Crystal & Space group & Functional & Remark & Result \\
\hline
PmTaBr8 & P4/mmm & r²SCAN+rVV10 & - & cell volume V 744.0 Å³; number of formula units Z 2 \\
CaO & - & DFT-r2SCAN & - & volume of the conventional unit cell 111.2 Å³; number of formula units Z 4 \\
Mn₂Zn₂C & P-3m1 & DFT-r2SCAN & - & conventional cell volume (Z = 1) 60.00 Å³; volume per atom 12.00 Å³ \\
Sc3Hf3FeTe2 & Amm2 & MACE-MPA-0 (machine-learned potential) & - & unit-cell volume 386.2 Å³; number of formula units Z 2 \\
MgNbOsAl & F-43m & vdW-DF & - & unit cell volume (16 atoms) 259.6 Å³ \\
Hf₄C₂TeSe & P-6m2 & DFT-r2SCAN & - & unit cell volume 133.6 Å³; number of formula units Z 1 \\
CaSn2Se3 & P-3m1 & r²SCAN+rVV10 & - & cell volume (Z = 1) 161.5 Å³ \\
V₃W₅Cu₂ & P4mm & DFT-r2SCAN & - & unit cell volume 141.7 Å³; number of atoms in the cell 10 \\
CeGdH₂Br₄ & P-6m2 & r²SCAN+rVV10 & - & volume of the unit cell 188.5 Å³; number of atoms in the cell 8; volume per atom 23.56 Å³ \\
CoPt₃Ni₄Si₈ & Pm & DFT-PBE & - & unit-cell volume (Z = 1) 215.1 Å³; volume per atom 13.44 Å³ \\
CaH₂Se₂ & P-3m1 & rVV10 & - & unit-cell volume 109.8 Å³; number of atoms in the cell 5 \\
LiBiO₃ & R3c & DFT-r2SCAN & - & unit cell volume (hexagonal axes, 30 atoms) 346.8 Å³; volume per atom 11.56 Å³ \\
L12 FeCu₃ & - & SevenNet-0 (machine-learned potential) & not the ground state & volume of the conventional unit cell 48.22 Å³; number of atoms in the cell 4; volume per atom 12.06 Å³ \\
BiScO₃ & R-3 & DFT-r2SCAN & - & unit cell volume (hexagonal axes, 30 atoms) 484.8 Å³ \\
ordered In₀.₅Al₀.₅N & P3m1 & DFT-PBE & - & conventional cell volume (4 atoms) 53.03 Å³ \\
P2S & P21/m & r²SCAN+rVV10 & - & cell volume 118.5 Å³; number of atoms in the cell 6 \\
Al₂SiO₅ & P4₂/mnm & DFT-r2SCAN & - & unit cell volume 435.5 Å³; number of atoms in the cell 32 \\
Ti5Ir3 & P4/mmm & DFT-r2SCAN & - & cell volume V 121.2 Å³; number of formula units Z 1 \\
Sc₂TiZnN & P4/mmm & DFT (LDA) & - & unit cell volume (5 atoms) 74.80 Å³ \\
Sr₃Ce₂ThAs₆ & C2/m & r²SCAN+rVV10 & - & unit cell volume (24 atoms) 688.3 Å³ \\
ZrCu₄Cd & F-43m & DFT-r2SCAN & - & cell volume V 343.0 Å³; number of atoms in the cell 24; volume per atom 14.29 Å³ \\
TiSe & P-6m2 & rVV10 & - & volume of the conventional unit cell (Z = 1) 35.53 Å³; volume per atom 17.77 Å³ \\
Ta₃Fe & Pm-3n & PET-OMat-S (machine-learned potential) & - & unit cell volume 131.5 Å³; number of formula units Z 2; volume per atom 16.43 Å³ \\
Pb₂SnSiSb₄ & I-4 & DFT-PBEsol & - & unit cell volume 438.0 Å³; number of atoms in the cell 16 \\